[hybrid DFT (HSE06)] BaSrAu4, (100) film, about 7 Å thick ({11-20} on the underlying hexagonal axes), with Cu for the outermost Au: electron work function = 2.87 eV
[DFT (r2SCAN)] calcium selenite (P2₁): CBM effective mass = 3.70 mₑ
[DFT (r2SCAN)] Sr₃EuIrO₆ (R3̄c): V_zz(Sr) = -4.78 ×10²¹ V/m², asymmetry parameter of the electric field gradient at Sr = 0.79, absolute value of eQV_zz/h at the strontium nucleus = 35.3 MHz, highest Sr NQR frequency = 5.57 MHz, V_zz(O) = 8.79 ×10²¹ V/m², asymmetry parameter of the electric field gradient at O = 0.16
[r2SCAN shifted to the HSE06 gap] Nd₃SbO₇ (Cmcm): refractive index along the a axis at 589 nm = 1.99, b-axis refractive index at 589 nm = 2.00, n_c(589 nm) = 2.00